Simulation summary

* C3Nb2Zr(110) surface [I4/mmm]: r2SCAN WF 3.39 eV
* Ag2PRbS2Se2 [C2]: r2SCAN+rVV10 energy above the hull (EAH) 8 meV/atom, energy of cohesion 3.31 eV per atom, ρ_calc 4.77 g/cm3
* Hf3SiC [Cmcm], (110) surface, 9.7 Å film: r2SCAN surface energy σ 2.57 J/m²
* GeMg2P4Sn [I-4], oxygen substituting for phosphorus, at the allowed chemical potentials that minimize its formation energy: r2SCAN with HSE06 band edges ΔEf(q = +1) with the Fermi energy at the VBM 1.99 eV, ΔEf(q = 0) with the Fermi energy at the VBM 2.74 eV, ΔEf(q = -1) with the Fermi energy at the VBM 3.91 eV
* AgCa4Zn3 [R-3m]: r2SCAN bare conduction-electron plasma energy Ep 5.19 eV, energy of the lowest plasmon mode 7.24 eV, plasmonic figure of merit −ε′/ε″ at 633 nm 0.72, solar absorptivity of the opaque material 28 %, T_vis of a 10 nm film 48 %, hyperbolic window width 0.00 eV
* ordered FrBr0.8Cl0.2 [Immm]: r2SCAN+rVV10 shifted to the HSE06 gap long-wavelength refractive index 1.65, high-frequency relative permittivity 2.71, refractive index at 589 nm 1.67, Δn (long-wavelength limit) 0.001, birefringence at 589 nm 0.001, Abbe number 38
* Li2Fe2Cl7 [C2/m]: r2SCAN+U+rVV10 calculated minimum direct band gap 0.82 eV
* S4SbSr [P-1], +1.5% (001) biaxial strain: PBEsol (remark: doubtful) harmonic average of the effective mass of holes over crystal directions 1.022 mₑ